Simulation summary

MnFe6Co5 (space group Cmmm, orthorhombic), chlorine interstitial defect | r²SCAN (remark: with the framework broken) | binding energy of an extra chlorine atom to the host lattice: -4.70 eV